First-principles data

When Lu4Sc11O21 (#2) is calculated with PBEsol, the unit cell volume (36 atoms) is 401.8 Å³. When Hg5SeTe4 (R3m) is calculated with LDA, the conventional cell volume (hexagonal axes) is 944.9 Å³ and the number of formula units Z is 3. We ran PBE on Tl2Ga2SeTe3 (Fmm2) and found that its cell volume V is 1002 Å³, its number of formula units Z is 4 and its volume per atom is 31.31 Å³. We ran PBEsol on Fe5Co4Ni (#123) and found that its volume of the unit cell is 109.8 Å³, its number of atoms in the cell is 10 and its volume per atom is 10.98 Å³. When Sr2Ni3RhAs4 (#115) is calculated with r2SCAN, the volume of the conventional unit cell (10 atoms) is 175.6 Å³. When Zr2PbO3 (P-6m2) is calculated with PBE (remark: doubtful: it relaxed to a cell whose proportions differ from the given one's by over 8%), the unit cell volume (Z = 1) is 101.1 Å³. We ran r2SCAN on V2Fe3Ge2 (R3m) and found that its unit cell volume (hexagonal axes, Z = 3) is 258.7 Å³ and its volume per atom is 12.32 Å³. When Cd2TeS (P-4m2) is calculated with PBE, the unit cell volume is 123.6 Å³, the number of formula units Z is 1 and the volume per atom is 30.89 Å³. We ran r2SCAN on Sc6MgZnO2 (#225) and found that its cell volume V is 687.3 Å³ and its number of atoms in the cell is 40. When Zn6PAs3 (#166) is calculated with PET-MAD-S 1.6 (machine-learned potential), the unit-cell volume (hexagonal axes) is 585.0 Å³ and the number of formula units Z is 3. When CuO (R3m) is calculated with PET-OMAD-S (machine-learned potential), the cell volume (hexagonal axes) is 198.1 Å³ and the number of atoms in the cell is 18. We ran PET-MAD-S 1.6 (machine-learned potential) on ZrNiAl (P-62m) and found that its cell volume V is 143.3 Å³ and its number of formula units Z is 3. We ran PBEsol on U2Ta (P6/mmm) and found that its unit-cell volume (Z = 1) is 55.84 Å³ and its volume per atom is 18.61 Å³. We ran PBEsol on Hf2TiN2 (#10) and found that its cell volume (10 atoms) is 128.2 Å³. When TaNb2CN2 (#6) is calculated with PBE, the unit-cell volume (Z = 1) is 70.66 Å³. When Chevrel phase CdMo6Se8 is calculated with r2SCAN, the conventional cell volume (hexagonal axes, 45 atoms) is 945.5 Å³. We ran PET-OMat-S (machine-learned potential) on Hf2ZnNi3Al2 (#115) and found that its volume of the conventional unit cell (8 atoms) is 115.8 Å³ and its volume per atom is 14.48 Å³. When LuOF (#166) is calculated with PBEsol, the unit cell volume (hexagonal axes, 18 atoms) is 220.9 Å³. When hcp Mg (P63/mmc) is calculated with PW91, the unit cell volume is 45.77 Å³ and the number of atoms in the cell is 2. We ran r2SCAN on Cu5Si2 (#72) and found that its volume of the conventional unit cell is 339.4 Å³ and its number of atoms in the cell is 28. When Au8AgPb2 (C2/m) is calculated with PBEsol, the unit cell volume is 429.6 Å³ and the number of formula units Z is 2. We ran r2SCAN on Ba(O2)2 (#15) and found that its volume of the unit cell (20 atoms) is 289.0 Å³. We ran MACE-MPA-0 (machine-learned potential) on Ga3AlP4 (#6) and found that its unit cell volume is 167.8 Å³ and its number of formula units Z is 1. We ran r2SCAN on Rb2KCdF5 (#71) and found that its cell volume (Z = 2) is 358.4 Å³. When GeSn2N4 (#6) is calculated with PET-OMAD-S (machine-learned potential), the unit cell volume is 206.3 Å³, the number of formula units Z is 2 and the volume per atom is 14.73 Å³. We ran PET-OMat-S (machine-learned potential) on Ti2IrPtNi2Al2 (#115) and found that its cell volume V (Z = 1) is 111.7 Å³. When Cs2AgBiBr6 (#225) is calculated with LAK, the cell volume is 1510 Å³ and the number of atoms in the cell is 40. We ran r2SCAN on ScNi3B2 (Imma) and found that its unit cell volume (Z = 4) is 243.6 Å³. We ran r2SCAN+U on NiFeGaO4 (#91) and found that its cell volume V is 289.0 Å³ and its number of formula units Z is 4. When BaSrV2O7 (#5) is calculated with PBEsol, the unit cell volume is 375.1 Å³ and the number of formula units Z is 2. We ran PBEsol on GdTeSe2O (#129) and found that its unit cell volume (10 atoms) is 218.9 Å³. We ran optPBE-vdW on Ca2HFCl2 (#115) and found that its volume of the unit cell (Z = 1) is 103.8 Å³.